According to rVV10, Ge2MnSe4 [R-3m] has a total magnetic moment per atom of 0.44 Bohr magnetons per atom.
At the DFT-r2SCAN level, HfRh3 [Pm-3m] shows a total magnetic moment per atom of 0.00 Bohr magnetons per atom.
At the r2SCAN+U level, Li₅Ni₅Sn₂O₁₂ [C2] shows a total magnetic moment per atom of 0.00 Bohr magnetons per atom.
According to DFT-PBEsol, LuMgHf₂N₄ [Imma] has a total magnetic moment per atom of 0.00 Bohr magnetons per atom.
At the r2SCAN+rVV10 level, HgCd3Ga4As4S4 [Pm] shows a total magnetic moment per atom of 0.00 Bohr magnetons per atom.
At the DFT-r2SCAN level, V12PdGe3 [Pmmm] shows a total magnetic moment per atom of 0.00 Bohr magnetons per atom.
At the rVV10 level, HfCo2Ag [P4/mmm] (on the lattice of HfCo2Cu) shows a total magnetic moment per atom of 0.19 Bohr magnetons per atom.
According to DFT-r2SCAN, Co₃AlB [Pm3̄m] (remark: the magnetic order is undecided) has a total magnetic moment per atom of 0.00 Bohr magnetons per atom.
At the DFT-r2SCAN level, Nb2CoRu5B2 [P4/mbm] shows a total magnetic moment per atom of 0.35 Bohr magnetons per atom.
According to DFT-r2SCAN, PuNi₂Si₂ [I4/mmm] has a total magnetic moment per atom of 0.00 Bohr magnetons per atom.
According to DFT (LDA), Rb₂CrBr₄ [I4/mmm] has a total magnetic moment per atom of 0.57 Bohr magnetons per atom.
At the DFT-r2SCAN level, inverse Heusler Fe₂MnGa shows a total magnetic moment per atom of 2.05 Bohr magnetons per atom.
At the r2SCAN+rVV10 level, KGdGeS4 [P21] shows a total magnetic moment per atom of 0.00 Bohr magnetons per atom.
According to DFT-r2SCAN, NaV₅Se₈ [Cm] has a total magnetic moment per atom of 0.71 Bohr magnetons per atom.
At the r2SCAN+rVV10 level, NbGaSn2 [I-42d] shows a total magnetic moment per atom of 0.00 Bohr magnetons per atom.
At the DFT-HSE06 level, CoRu [P3̄m1] shows a total magnetic moment per atom of 2.04 Bohr magnetons per atom.